Simulation summary

r²SCAN+rVV10 predicts that C₂₂H₃₆CuN₆O₁₂ in P-1 has a Vzz(Cu) of -14.4 ×10²¹ V/m², a η of the EFG at Cu of 0.09, an unsigned quadrupole coupling constant (QCC) of Cu of 76.8 MHz and a highest NQR transition frequency for Cu of 38.5 MHz.
r2SCAN gives Ga₃Ta₂ in C2/m a Vzz(Ta) of -22.8 ×10²¹ V/m², a η of the EFG at Ta of 0.20, an unsigned quadrupole coupling constant (QCC) of Ta of 1750 MHz and a highest NQR transition frequency for Ta of 374 MHz.
r2SCAN gives CoIr₂Rh in I-4m2 a Vzz(Co) of 4.94 ×10²¹ V/m², an unsigned quadrupole coupling constant (QCC) of Co of 50.2 MHz, a highest NQR transition frequency for Co of 10.7 MHz, a Vzz(Rh) of 1.49 ×10²¹ V/m² and a η of the EFG at Rh of 0.07.
r²SCAN+U predicts that Ba2NdCu2NbO8 in P4/mmm has a Vzz(Ba) of 3.44 ×10²¹ V/m², a η of the EFG at Ba of 0.00, an unsigned quadrupole coupling constant (QCC) of Ba of 19.7 MHz, a highest NQR transition frequency for Ba of 9.83 MHz, a Vzz(Cu) of -12.8 ×10²¹ V/m² and a η of the EFG at Cu of 0.00.
r²SCAN+U gives AgMn(PO4)2 in P-1 a Vzz(Ag) of -9.83 ×10²¹ V/m², a η of the EFG at Ag of 0.34, a Vzz(Mn) of -1.67 ×10²¹ V/m², a η of the EFG at Mn of 0.58, an unsigned quadrupole coupling constant (QCC) of Mn of 13.3 MHz and a highest NQR transition frequency for Mn of 3.78 MHz.
r2SCAN predicts that GaIrTa in P-62m has a Vzz(Ta) of 16.7 ×10²¹ V/m², a η of the EFG at Ta of 0.93, an unsigned quadrupole coupling constant (QCC) of Ta of 1282 MHz, a highest NQR transition frequency for Ta of 249 MHz, a Vzz(Ga) of 6.06 ×10²¹ V/m² and a η of the EFG at Ga of 0.30.
r²SCAN+rVV10 predicts that AgAsBaS₃ in C2/m has a Vzz(Ag) of -11.4 ×10²¹ V/m², a η of the EFG at Ag of 0.77, a Vzz(Ba) of -7.67 ×10²¹ V/m², a η of the EFG at Ba of 0.25, an unsigned quadrupole coupling constant (QCC) of Ba of 43.8 MHz and a highest NQR transition frequency for Ba of 22.1 MHz.
r²SCAN+rVV10 gives Ba₂InMnTe₅ in Cmc2₁ a Vzz(Mn) of 2.03 ×10²¹ V/m², a η of the EFG at Mn of 0.71, an unsigned quadrupole coupling constant (QCC) of Mn of 16.2 MHz, a highest NQR transition frequency for Mn of 4.51 MHz, a Vzz(In) of 8.71 ×10²¹ V/m² and a η of the EFG at In of 0.37.